W(110) bonded to K-terminated KMgF₃(001); r²SCAN+rVV10 with HSE06 band edges; n-type barrier height 5.75 eV
Y4Pt9Al24 (P-1); r2SCAN meta-GGA; free-carrier plasma frequency 3.26 eV; square root of the mean-square Fermi velocity 6.16 ×10⁵ m/s; product of electrical resistivity ρ and carrier mean free path λ 30.2 ×10⁻¹⁶ Ω m²; min. plasma freq. 2.02 eV; Drude plasma energy (maximum over directions) 3.78 eV; ρ0λ along the best axis 23.4 ×10⁻¹⁶ Ω m²